{"formula": "Fe7Co4Ni3", "sg": "Pm, monoclinic", "xc": "PBEsol", "remark": "another spin order may be lower", "total magnetic moment [μB/formula unit]": 25.48}